## V3B4 in Immm
r²SCAN results
maximum ρλ over the transport axes: 10.8 ×10⁻¹⁶ Ω m²